DFT results

compound, space group, case, functional, result
Pd2Pt4Ag intermetallic, C2/m, -, DFT (r2SCAN), permittivity at 633 nm (ε1) -21; permittivity at 633 nm (ε2) 21
potassium scandium fluoride (KScF4), C2/m, -, r2SCAN shifted to the HSE06 gap, onset of direct absorption at 1 per μm 9.03 eV; calculated onset above band gap 0.30 eV; onset of direct absorption at 10 per μm 9.35 eV; direct absorption at 589 nm 0.00 per μm; efficiency of an ideal solar cell 0.5 μm thick by direct absorption 0.0 %
NbIBr3, Immm, -, r2SCAN+rVV10, volume 31.0 Å³ per atom
SnGe2Cl6, C2/c, -, r2SCAN+rVV10, field gradient Vzz (Sn) -13.3 ×10²¹ V/m²; field gradient's asymmetry (Sn) 0.07; field gradient Vzz (Ge) -11.0 ×10²¹ V/m²; field gradient's asymmetry (Ge) 0.49; quadrupole coupling size (Ge) 52.3 MHz; highest NQR line (Ge) 8.54 MHz
V3Ir2Pt3 intermetallic, Immm, -, DFT (r2SCAN), net magnetic moment 0.08 μB per atom
Sb3AsTe6, P2_1/m, -, r2SCAN shifted to the HSE06 gap+SOC, calculated onset above band gap 0.15 eV; onset of direct absorption at 10 per μm 0.90 eV; direct absorption at 589 nm 64 per μm; efficiency of an ideal solar cell 0.5 μm thick by direct absorption 5.2 %
lead zirconium oxide (PbZrO3), R-3, at 300 K, r2SCAN+rVV10, frequency below which heat is carried (50%) 37 cm-1; frequency below which heat is carried (90%) 166 cm-1
NaAgSiF6, Pna2_1, -, DFT (r2SCAN), net magnetic moment 0.00 μB per atom